Sr2Pd3CuBi4 (P-4m2), uniaxially strained by -1.6% along [100]
functional: optB86b-vdW
near-Fermi-level density of states (DOS, window half-width ≈ 0.2 eV): 0.451 states/eV per atom